When a random alloy of LuV0.5As0.5O4 [I41/amd] is calculated with HSE06, the calculated Eg^SOC is 4.99 eV and the calculated bandgap bowing coefficient b is 0.97 eV.